Computed values

At the DFT (r2SCAN) level, ZrCuGeAs (space group P4/nmm) shows an energy below which phonons contribute half of the electrical resistivity at 77 K of 21 meV.
According to DFT (r2SCAN), Ta2MnFe3 (space group P63/mmc) has a total magnetic moment per atom of 0.3 Bohr magnetons per atom.
At the r²SCAN+D4 level, ordered MgSe$_{1.5}$S$_{0.5}$ (space group No. 6) (remark: doubtful: it includes the strain energy of another functional's geometry) shows a mixing energy relative to MgSe$_2$ and MgS$_2$ in the R$\bar{3}$m structure of 14.71 meV per atom.
At the r²SCAN+rVV10 level, Fm-3m Co2FeSi(111) on P63/mmc Zr3Al3C5(0001) shows an ideal work of separation of 3.29 J m-2, a minimum interfacial distance of 2.15 Å and a work function of Co$_2$FeSi minus that of Zr$_3$Al$_3$C$_5$ of 1.96 eV.
At the DFT (r2SCAN) level, CaIr3B2 (space group P6/mmm) shows a mass density of 13.32 g cm⁻³, an energy relative to competing phases of 10 meV per atom, an E$_{coh}$ per atom of 6.62 eV per atom and a N(E$_F$) of 0.16 per eV per atom.
According to DFT (r2SCAN), Pd$_{12}$Ag$_6$Tl (01$\bar{1}$2) (space group No. 148) has a surface energy γ of 1.4 J m-2.
At the rMS-RPBEl level, a two-dimensional structure of Ni$_3$GaTe$_2$ (two monolayers stacked with a 180° twist, tellurium above gallium) shows a calculated E$_{gap}$ of 0.0 eV.
According to r²SCAN+SOC, WC-type RuB (11$\bar{2}$0) (slab thickness = 7.1 Å) has a mean density of states in a window of roughly ±0.2 eV centred on E$_F$ of 0.480 states/eV per atom.
At the r²SCAN+U+rVV10 level, FrV$_2$Cl$_8$ (space group No. 12) shows a plasma frequency ω$_p$ of 0.53 eV, a root-mean-square Fermi velocity of 0.68 ×10⁵ m/s, a λ × ρ$_0$ of 124 ×10⁻¹⁶ Ω m², a lowest Drude plasma frequency of 0.24 eV, a maximum plasma frequency of 0.71 eV and a product of bulk resistivity and mean free path (ρ$_{0λ}$) along the optimal axis of 74.0 ×10⁻¹⁶ Ω m².
According to DFT (r2SCAN), Nb2Co2Au (space group P4/mbm) has an interband imaginary permittivity ε″ at 3 eV of 28 and an interband imaginary permittivity ε″ at 5 eV of 11.
At the DFT (r2SCAN) level, Mg$_3$PtGa$_3$ (space group No. 12) shows a plasma frequency ω$_p$ of 5.02 eV, a root-mean-square Fermi velocity of 8.22 ×10⁵ m/s, a λ × ρ$_0$ of 17.4 ×10⁻¹⁶ Ω m², a lowest Drude plasma frequency of 3.70 eV, a maximum plasma frequency of 6.27 eV and a product of bulk resistivity and mean free path (ρ$_{0λ}$) along the optimal axis of 12.2 ×10⁻¹⁶ Ω m².
At the TPSSh level, Cs$_2$UO$_2$Br$_4$ (space group No. 12) shows a calculated E$_{gap}$ of 2.8 eV.
At the DFT (LDA) level, ordered Ta$_{0.5}$Nb$_{1.5}$AsN (space group No. 8) (remark: doubtful: it includes the strain energy of another functional's geometry) shows an E$_{form}$ of -1.0 eV per atom.
According to BEEF-vdW, MnIr$_2$Sn$_4$ (space group No. 166) (remark: not the ground state) has a total magnetic moment per atom of 0.5 Bohr magnetons per atom.
At the DFT (r2SCAN) level, Na$_3$RhH$_4$ (space group No. 63) shows an E above hull of 7 meV per atom, an E$_{coh}$ per atom of 2.59 eV per atom and a mass density of 2.75 g cm⁻³.
At the r²SCAN+rVV10 with HSE06 band edges level, the cubic GaSb (111)B/rhombohedral Al$_2$O$_3$ (0001) heterointerface, fit 2 shows a ΔE$_v$ (GaSb relative to Al$_2$O$_3$) of 3.98 eV and a ΔE$_c$ (GaSb relative to Al$_2$O$_3$) of -3.61 eV.
According to DFT (r2SCAN), Co$_3$CrN$_4$ (space group No. 121) has a DOS at E$_F$ of 0.29 per eV per atom.
According to DFT (r2SCAN), Yb$_2$S$_3$ (space group No. 62) has a total magnetic moment per atom of 0.0 Bohr magnetons per atom.
At the DFT (r2SCAN) level, Ir$_2$Si (space group No. 62) shows a maximum phonon wavenumber of 407 cm⁻¹, an average phonon frequency of 198 cm⁻¹, a θ$_D$ (from mean phonon frequency) of 380 K, a width of the largest phonon bandgap of 63 cm⁻¹, a zero-point energy (ZPE) of 36.9 meV per atom and a specific heat at constant volume at 298 K of 0.166 J g⁻¹ K⁻¹.
At the DFT (r2SCAN) level, ScNi$_2$Al$_2$ (space group No. 129) shows a ρλ figure of merit along the worst transport axis of 34.4 ×10⁻¹⁶ Ω m².
According to r²SCAN+rVV10 shifted to the HSE06 gap, K$_3$TbY$_2$S$_6$ (space group No. 12) has a n(589 nm, E ⊥ ab) of 2.16, a refractive index for 589 nm light polarised parallel to the b-axis of 2.28 and a n$_a$(589 nm) of 2.28.
According to r²SCAN+U, CuMg(SeO$_4$)$_2$ (space group No. 14) has an E above hull of 0.0 meV per atom and a mass density of 4.12 g cm⁻³.
According to r²SCAN+U, MnSnF$_6$ (space group No. 148) has an E$_{form}$ of -2.9 eV per atom.
According to hybrid DFT (HSE06), Al3N2As (space group P63mc) has a calculated E$_{gap}$ of 0.0 eV.
At the hybrid DFT (HSE06) level, ordered LiIn$_{0.5}$Ga$_{0.5}$Se$_2$ (space group No. 82) (pressurized to 6 GPa) shows a calculated E$_{gap}$ of 3.2 eV.
According to r²SCAN+rVV10, trigonal CsNaSeCl6 (space group P312, trigonal) has a principal component of the electric field gradient at the cesium site of -5.80 ×10²¹ V/m², a Cs-site field-gradient asymmetry parameter of 0.00, an absolute value of the nuclear quadrupole coupling constant of cesium of 0.481 MHz, a highest Cs NQR frequency of 0.103 MHz, a principal component of the electric field gradient at the sodium site of 0.40 ×10²¹ V/m² and a Na-site field-gradient asymmetry parameter of 0.00.
At the DFT (r2SCAN) level, Np$_2$Be$_4$AlSi$_3$ (space group No. 115) shows a DOS at E$_F$ of 0.29 per eV per atom.
According to DFT-PBE, zircon-type YbVO$_4$ has an E$_{form}$ of -2.7 eV per atom.
At the r²SCAN+rVV10 level, Sr$_2$FeIr (space group No. 160) shows a principal component of the electric field gradient at the iron site of 0.84 ×10²¹ V/m².
At the r²SCAN+U+rVV10 shifted to the HSE06 gap level, VOBr$_2$ (space group No. 71) shows a calculated absorption edge offset above E$_g$ of 0.02 eV, a photon energy hν at the 10 per micron onset of direct absorption of 1.63 eV, a linear absorption coefficient (direct transitions, 589 nm) of 23 per μm and a theoretical maximum power conversion efficiency of a 0.5 μm thick solar cell from direct absorption of 31.7 %.
At the DFT (r2SCAN) level, Ni$_5$GaB (space group No. 123) shows a magnetization of 0.20 T and a spin polarization at the Fermi level of -55 %.
At the DFT (r2SCAN) level, HfMnGa$_5$ (space group No. 123) shows an absolute value of the nuclear quadrupole coupling constant of manganese of 16.5 MHz and a highest Mn NQR frequency of 4.96 MHz.